DFT results

r2SCAN+U+rVV10 gives VF4 in P21/c, no. 14 a rms displacement at 298 K (V, a) of 0.103 Å, a rms displacement at 298 K (V, b) of 0.087 Å, a rms displacement at 298 K (V, c) of 0.079 Å, a rms displacement at 298 K (F, a) of 0.131 Å, a rms displacement at 298 K (F, b) of 0.132 Å and a rms displacement at 298 K (F, c) of 0.128 Å.
DFT (r2SCAN) predicts that NaY(CO3)F2 in Pnma has a rms displacement at 298 K (Na, a) of 0.112 Å, a rms displacement at 298 K (Na, b) of 0.170 Å, a rms displacement at 298 K (Na, c) of 0.098 Å, a rms displacement at 298 K (Y, a) of 0.070 Å, a rms displacement at 298 K (Y, b) of 0.080 Å and a rms displacement at 298 K (Y, c) of 0.075 Å.
DFT (r2SCAN) predicts that samsonite (Ag4MnSb2S6) has a rms displacement at 298 K (Ag, a) of 0.182 Å, a rms displacement at 298 K (Ag, b) of 0.153 Å, a rms displacement at 298 K (Ag, c) of 0.200 Å, a rms displacement at 298 K (Mn, a) of 0.122 Å, a rms displacement at 298 K (Mn, b) of 0.123 Å and a rms displacement at 298 K (Mn, c) of 0.125 Å.
DFT (r2SCAN) predicts that YN in P63/mmc, no. 194 has a rms displacement at 298 K (Y, c) of 0.060 Å, a rms displacement at 298 K (Y, perpendicular to c) of 0.067 Å, a rms displacement at 298 K (N, c) of 0.073 Å and a rms displacement at 298 K (N, perpendicular to c) of 0.078 Å.
r2SCAN+rVV10 predicts that As2S5 in C2/c, no. 15 has a rms displacement at 298 K (As, a) of 0.146 Å, a rms displacement at 298 K (As, b) of 0.186 Å, a rms displacement at 298 K (As, c) of 0.146 Å, a rms displacement at 298 K (S, a) of 0.161 Å, a rms displacement at 298 K (S, b) of 0.220 Å and a rms displacement at 298 K (S, c) of 0.145 Å.
DFT (r2SCAN) gives ordered Sr0.5Ca0.5CO3 in Pmc21, no. 26 a rms displacement at 298 K (Sr, a) of 0.092 Å, a rms displacement at 298 K (Sr, b) of 0.082 Å, a rms displacement at 298 K (Sr, c) of 0.088 Å, a rms displacement at 298 K (Ca, a) of 0.091 Å, a rms displacement at 298 K (Ca, b) of 0.099 Å and a rms displacement at 298 K (Ca, c) of 0.089 Å.
DFT (r2SCAN) gives CrVO4-type InPO4 in Cmcm a rms displacement at 298 K (In, a) of 0.082 Å, a rms displacement at 298 K (In, b) of 0.074 Å, a rms displacement at 298 K (In, c) of 0.064 Å, a rms displacement at 298 K (P, a) of 0.060 Å, a rms displacement at 298 K (P, b) of 0.066 Å and a rms displacement at 298 K (P, c) of 0.070 Å.
DFT (r2SCAN) gives PrNi2B2C in I4/mmm a rms displacement at 298 K (Pr, c) of 0.078 Å, a rms displacement at 298 K (Pr, perpendicular to c) of 0.060 Å, a rms displacement at 298 K (Ni, c) of 0.069 Å, a rms displacement at 298 K (Ni, perpendicular to c) of 0.071 Å, a rms displacement at 298 K (B, c) of 0.081 Å and a rms displacement at 298 K (B, perpendicular to c) of 0.079 Å.
r2SCAN+rVV10 gives RePCl9 in P-1, no. 2 a rms displacement at 298 K (Cl, a) of 0.162 Å, a rms displacement at 298 K (Cl, b) of 0.166 Å and a rms displacement at 298 K (Cl, c) of 0.171 Å.
r2SCAN+rVV10 gives GaS in R3m, no. 160 a rms displacement at 298 K (Ga, c) of 0.111 Å, a rms displacement at 298 K (Ga, perpendicular to c) of 0.094 Å, a rms displacement at 298 K (S, c) of 0.113 Å and a rms displacement at 298 K (S, perpendicular to c) of 0.090 Å.
DFT (r2SCAN) predicts that Fe2GeS4 in Pnma, no. 62 has a rms displacement at 298 K (Fe, a) of 0.104 Å, a rms displacement at 298 K (Fe, b) of 0.107 Å, a rms displacement at 298 K (Fe, c) of 0.102 Å, a rms displacement at 298 K (Ge, a) of 0.089 Å, a rms displacement at 298 K (Ge, b) of 0.091 Å and a rms displacement at 298 K (Ge, c) of 0.078 Å.
r2SCAN+rVV10 gives Cs2Mn3Se4 in Ibam, no. 72 a rms displacement at 298 K (Cs, a) of 0.143 Å, a rms displacement at 298 K (Cs, b) of 0.138 Å, a rms displacement at 298 K (Cs, c) of 0.141 Å, a rms displacement at 298 K (Mn, a) of 0.113 Å, a rms displacement at 298 K (Mn, b) of 0.115 Å and a rms displacement at 298 K (Mn, c) of 0.122 Å.
DFT (r2SCAN) gives Cs3NaMo2O8 in P-3m1 a rms displacement at 298 K (O, c) of 0.187 Å and a rms displacement at 298 K (O, perpendicular to c) of 0.191 Å.
DFT (r2SCAN) gives LuPt2Si2 in P4/nmm a rms displacement at 298 K (Lu, c) of 0.089 Å, a rms displacement at 298 K (Lu, perpendicular to c) of 0.082 Å, a rms displacement at 298 K (Pt, c) of 0.086 Å, a rms displacement at 298 K (Pt, perpendicular to c) of 0.077 Å, a rms displacement at 298 K (Si, c) of 0.076 Å and a rms displacement at 298 K (Si, perpendicular to c) of 0.081 Å.
r2SCAN+rVV10 predicts that BaMn2Sb2 in I4/mmm, no. 139 has a rms displacement at 298 K (Ba, c) of 0.139 Å, a rms displacement at 298 K (Ba, perpendicular to c) of 0.115 Å, a rms displacement at 298 K (Mn, c) of 0.117 Å, a rms displacement at 298 K (Mn, perpendicular to c) of 0.107 Å, a rms displacement at 298 K (Sb, c) of 0.104 Å and a rms displacement at 298 K (Sb, perpendicular to c) of 0.104 Å.
r2SCAN+rVV10 predicts that chalcopyrite CdSiSb2 has a rms displacement at 298 K (Cd, c) of 0.146 Å, a rms displacement at 298 K (Cd, perpendicular to c) of 0.138 Å, a rms displacement at 298 K (Si, c) of 0.104 Å, a rms displacement at 298 K (Si, perpendicular to c) of 0.108 Å, a rms displacement at 298 K (Sb, c) of 0.117 Å and a rms displacement at 298 K (Sb, perpendicular to c) of 0.110 Å.